With a fit to the RPA's screening (on r2SCAN's bands), we obtain for Ag<sub>2</sub>HgGeTe<sub>2</sub>S<sub>2</sub> (P1) a screening parameter of 1.19 Å⁻¹.